Computed values

r2SCAN predicts that Tl₂ThOF₄ [#38] has a magnetic moment per formula unit of 0.00 μB. PBEsol gives SrCo₃V₄O₁₂ [#204] (remark: another spin order may be lower) a magnetic moment per formula unit of 8.03 μB. r2SCAN gives Ge₂Si [#2] a magnetic moment per formula unit of 0.00 μB. HSE06 predicts that Gd₂MnNi₂ [#71] (remark: doubtful: it relaxed to a cell whose proportions differ from the given one's by over 8%; another spin order may be lower) has a magnetic moment per formula unit of 10.33 μB.